Q: What does r2SCAN+rVV10 give for U2CuBa3S9 (space group Cm, No. 8)?
A: The minimum copper–sulfur bond distance d_min is 2.27 angstrom, the minimum uranium–sulfur bond distance d_min is 2.51 angstrom and the minimum barium–sulfur bond distance d_min is 3.25 angstrom.